Simulation summary

formula & symmetry & system & functional & result \\
\hline
ZnRu2O4 & Fd-3m & double counting: following, kelvin: 600 & PBEsol+DMFT at 600 K & magnetic-ion character at the poorer band edge in DMFT, set to 0 if gapless or if a wide band determines the gap 0.0 %; electronic heat capacity coefficient by DMFT 78.4 mJ/(mol K²) \\
MgSSe$_2$Zn$_2$ & I$\bar{4}$m2, No. 119 & - & PET-OMAD-S (machine-learned potential) & lowest q = 0 optical phonon frequency ν$_{opt}$ (minus sign if imaginary) 60.30 1/cm; mean linear thermal expansivity at room temperature 6.597 ppm/°C; Grüneisen γ(300 K) 0.691; constant-pressure heat capacity at room temperature 139.20 J/(mol K); standard entropy at 298.15 K 200.22 J/(mol K) \\
Ge$_2$LaRe$_4$ & Cmmm, No. 65 & - & r2SCAN, quasi-harmonic to first order, at constant pressure, with the electrons' part, if any & r2SCAN-calculated heat capacity Cp at room temperature 168.7 J/(mol K) \\
cubic perovskite O$_3$PaRb & - & - & r2SCAN, quasi-harmonic to first order, at constant pressure & r2SCAN-calculated heat capacity Cp at room temperature 110.0 J/(mol K) \\